[DFT-r2SCAN] Nb8Sn2Ge (C2/m): ΔE_hull = 112 meV/atom, cohesive energy per atom = 5.81 eV atom⁻¹, DOS at the Fermi level = 0.66 per eV per atom, unenhanced Sommerfeld coefficient γ = 17.1 mJ/(mol K²), ρ_calc = 8.66 g/cc, energy of formation including the spin-orbit interaction = -0.193 eV atom⁻¹
[DFT-r2SCAN] Cu(PF₆)F (No. 74): CV,m at 50 K = 40.5 J/(mol K), CV,m at 100 K = 74.7 J/(mol K), CV,m at 200 K = 128.7 J/(mol K), CV,m at 298 K = 163.8 J/(mol K), CV,m at 600 K = 204.3 J/(mol K), CV,m at 1000 K = 216.9 J/(mol K)
[PBEsol+DMFT] lanthanum cobalt phosphide (LaCoP) (No. 109), (001) in-plane biaxial strain of +1.6%: Sommerfeld coefficient γ = 12.831 mJ/(mol K²)
[DFT-r2SCAN] ZrRh₅In₄ intermetallic (No. 123): ΔE_hull = 44 meV/atom, cohesive energy per atom = 4.86 eV atom⁻¹, DOS at the Fermi level = 0.48 per eV per atom, unenhanced Sommerfeld coefficient γ = 11.3 mJ/(mol K²), ρ_calc = 10.57 g/cc
[PBEsol+DMFT] TaRh₂ intermetallic (No. 194): Sommerfeld coefficient γ = 6.753 mJ/(mol K²)
[DFT-r2SCAN] NbNiRhCu intermetallic (No. 119): ΔE_hull = 0.0 meV/atom, cohesive energy per atom = 5.41 eV atom⁻¹, DOS at the Fermi level = 0.47 per eV per atom, unenhanced Sommerfeld coefficient γ = 4.40 mJ/(mol K²), ρ_calc = 9.93 g/cc
[DFT-r2SCAN] cerium uranium plutonium nitride (Ce₂UPu₃N₆) (No. 12): ΔE_hull = 0.0 meV/atom, cohesive energy per atom = 5.96 eV atom⁻¹, DOS at the Fermi level = 0.63 per eV per atom, unenhanced Sommerfeld coefficient γ = 17.9 mJ/(mol K²), ρ_calc = 11.87 g/cc, energy of formation including the spin-orbit interaction = -1.655 eV atom⁻¹
[DFT-r2SCAN] SrPd₂In₂ intermetallic (No. 12): ΔE_hull = 56 meV/atom, cohesive energy per atom = 3.61 eV atom⁻¹, DOS at the Fermi level = 0.46 per eV per atom, unenhanced Sommerfeld coefficient γ = 5.40 mJ/(mol K²), ρ_calc = 7.34 g/cc
[DFT-PBEsol] zirconium telluride (Zr₃Te) (No. 223): min. optical phonon freq. at Γ (imag. as negative) = 93.16 cm^-1, orientation-averaged linear thermal expansion coefficient αL(300 K) = 11.76 10⁻⁶/K, average Grüneisen parameter at 300 K = 1.971, isobaric heat capacity Cp at T = 300 K = 102.28 J/(mol K), S at 298.15 K = 161.36 J/(mol K)
[DFT-r2SCAN] SrGa2P2 (P63/mmc): CV,m at 50 K = 30.5 J/(mol K), CV,m at 100 K = 69.0 J/(mol K), CV,m at 200 K = 103.5 J/(mol K), CV,m at 298 K = 114.5 J/(mol K), CV,m at 600 K = 122.0 J/(mol K), CV,m at 1000 K = 123.5 J/(mol K)
[r2SCAN+rVV10] niobium selenide (Nb₂Se₉) (No. 2): CV,m at 50 K = 90 J/(mol K), CV,m at 100 K = 175 J/(mol K), CV,m at 200 K = 239 J/(mol K), CV,m at 298 K = 257 J/(mol K), CV,m at 600 K = 270 J/(mol K), CV,m at 1000 K = 273 J/(mol K)
[DFT-r2SCAN] amorphous Cu74Y26 (remark: a learned potential made the glass): phonon contribution to the entropy at 300 K = 4.61 k_B per atom, zero point energy EZP = 25.7 meV/atom